First-principles data

CaCoNiAs2 [I-4m2] by MACE-MPA-0 (machine-learned potential) -> cell volume (10 atoms) 165.9 Å³